Calculated properties

crystal; symmetry; theory; remark; bulk over shear modulus; longitudinal sound speed [km/s]; transverse sound speed [km/s]; mean sound speed [km/s]; Debye temperature [K]; minimum lattice thermal conductivity [W/(m K)]; experiment
IrNi3Si2; Pmc2_1; r2SCAN; metallic, and in good metals electrons carry most of the heat; 3.12; 5.80; 2.75; 3.09; 407; 1.2; -
NbTaCAs; P-6m2; r2SCAN; metallic, and in good metals electrons carry most of the heat; 1.66; 6.20; 3.58; 3.98; 488; 1.3; -
Ga2TeSeS; Cc; r²SCAN+rVV10; -; 1.50; 3.66; 2.17; 2.41; 242; 0.51; -
AgSbH2Cl8; C2/m; r²SCAN+rVV10; -; 1.90; 2.69; 1.49; 1.66; 173; 0.39; -
Ca2AgSn8; P4/mmm; r2SCAN; metallic, and in good metals electrons carry most of the heat; 4.81; 3.15; 1.27; 1.44; 144; 0.36; -
LiN3O4·2H2O; C2/c; r²SCAN+rVV10; -; 1.98; 4.56; 2.50; 2.79; 396; 1.2; -
RuZnLa2O6; R-3; r2SCAN; -; 2.89; 5.91; 2.88; 3.23; 416; 1.2; -
La3Ni2Si2; Immm; r2SCAN; metallic, and in good metals electrons carry most of the heat; 2.87; 4.09; 1.99; 2.24; 234; 0.55; -
SnGaPtCa; Amm2; r2SCAN; metallic, and in good metals electrons carry most of the heat; 1.89; 3.91; 2.18; 2.43; 263; 0.61; -
Zn2Si2SbAs3; C2; r2SCAN; -; 1.60; 5.18; 3.03; 3.36; 352; 0.78; -
Al2Ni7Ca3; R-3m; r2SCAN; metallic, and in good metals electrons carry most of the heat; 2.04; 5.60; 3.05; 3.40; 411; 1.1; -
InSbSe; Pm; r²SCAN+rVV10; -; 2.00; 2.63; 1.44; 1.61; 148; 0.30; -
C8H12FeN2O4S; Pmc2_1; r²SCAN+rVV10; -; 3.40; 5.23; 2.40; 2.71; 388; 1.3; -
Pr2B5; C2/c; r2SCAN; metallic, and in good metals electrons carry most of the heat; 1.65; 6.07; 3.51; 3.90; 482; 1.3; -
FeHo2C4; Ibam; r2SCAN; metallic, and in good metals electrons carry most of the heat; 2.19; 5.58; 2.97; 3.32; 425; 1.2; -
Pt3RhCa2Si4; P-4m2; r2SCAN; metallic, and in good metals electrons carry most of the heat; 2.34; 5.15; 2.69; 3.01; 348; 0.89; -
lanthanum dioxymonocyanamide; P6_3/mmc; r2SCAN; -; 5.80; 5.09; 1.90; 2.16; 252; 0.76; -
SnGeS2; P2_1/m; r²SCAN+rVV10; -; 1.41; 3.60; 2.17; 2.40; 252; 0.55; -
SnAl5Sr3Ba2; P-6m2; r2SCAN; metallic, and in good metals electrons carry most of the heat; 1.52; 4.15; 2.46; 2.72; 260; 0.52; -
C12H12Br2N2Zn; P-1; r²SCAN+rVV10; -; 3.14; 3.22; 1.52; 1.71; 226; 0.69; -
TiCu3O4; C2/m; r²SCAN+U; -; 2.92; 5.44; 2.64; 2.96; 387; 1.1; -
NbFe2Te3; P2_1/m; r²SCAN+rVV10; metallic, and in good metals electrons carry most of the heat; 1.52; 2.92; 1.73; 1.91; 197; 0.42; -
zinc selenide; R3m; r2SCAN; -; 2.19; 4.46; 2.38; 2.65; 279; 0.64; ZnSe (F-43m): longitudinal speed of sound = 4.58 km/s, transverse speed of sound = 2.46 km/s, Debye temperature = 271 K (calorimetric, extrapolated to 0 K)
SnAl4Ga3Ba2; P-4m2; r2SCAN; metallic, and in good metals electrons carry most of the heat; 1.44; 4.56; 2.74; 3.03; 313; 0.67; -
BiLa4Te7; P-4m2; r²SCAN+rVV10; metallic, and in good metals electrons carry most of the heat; 1.95; 3.70; 2.04; 2.28; 214; 0.43; -
Ni8La3Ca; R3m; r2SCAN; metallic, and in good metals electrons carry most of the heat; 3.39; 4.31; 1.98; 2.24; 265; 0.73; -
Zn6Ba2Ge3; P-62m; r2SCAN; metallic, and in good metals electrons carry most of the heat; 1.63; 3.98; 2.31; 2.56; 275; 0.62; -
C7H6N6O2; P-1; r²SCAN+rVV10; -; 3.03; 3.95; 1.89; 2.13; 296; 0.94; -
InSc4C2As; P-6m2; r2SCAN; metallic, and in good metals electrons carry most of the heat; 1.62; 6.23; 3.63; 4.02; 462; 1.1; -
Al2Ir2Co2TiHf; P-4m2; r2SCAN; metallic, and in good metals electrons carry most of the heat; 2.01; 5.41; 2.96; 3.30; 406; 1.1; -
Co2Sr2Ge2C; C2/m; r2SCAN; metallic, and in good metals electrons carry most of the heat; 1.62; 4.48; 2.61; 2.89; 323; 0.76; -
D-type erbium(III) sulfide; -; r2SCAN; -; 2.08; 4.47; 2.42; 2.70; 282; 0.64; -